trigonal Ge1 Si2 Sn1 in P3m1, under 1.5 GPa by HSE06 (remark: doubtful) → computed band gap 0.23 eV
tetragonal O6 Ru1 Sb1 Zn1 in P42nm by r2SCAN → modulus of elasticity in shear 81.9 GPa, elastic modulus (E) 216 GPa, Poisson ratio 0.32, calculated density 6.42 g/cm^3, bulk modulus B 196 GPa, universal anisotropy index A^U 2.5
trigonal F1 Rh1 Se1 in P3m1 by r²SCAN+rVV10 → hole eff. mass (ab plane) 1.4 m_0, effective hole mass along the crystallographic c axis 0.55 m_0
monoclinic Ag1 F2 Na1 in P21/m, +2% [100] uniaxial strain by CHGNet 0.3.0 (machine-learned potential) → mean atomic volume 14.4 Å³/atom
Ce3Ga4Cl in I4/mcm by r2SCAN → spontaneous magnetization 0.20 T, spin polarisation at the Fermi level 42 %
o'-phosphoric anhydride, Cu interstitial by r²SCAN+rVV10 with HSE06 band edges (remark: further charges may be stable) → double donor level (2+/+) above E_v 1.89 eV, double donor level (2+/+) below E_c 5.54 eV, transition level (+/−) above E_v 4.93 eV, transition level (+/−) below E_c 2.51 eV
monoclinic La6 Sb1 Se5 in C2/m by r²SCAN+rVV10 → free-carrier plasma energy without interband screening 4.08 eV, lowest bare plasma energy over all polarisations 3.90 eV, position of the lowest plasmon resonance 11.33 eV, opaque-surface solar absorptance α_sol 51 %, T_vis of a 10 nm film 69 %, energy width ΔE of the hyperbolic window 0.00 eV
orthorhombic bismuth orthoniobate, (121)-oriented surface, top layer O, then O and 2 O by r2SCAN → O surface-atom displacement along the outward normal, referenced to the slab center -0.34 Å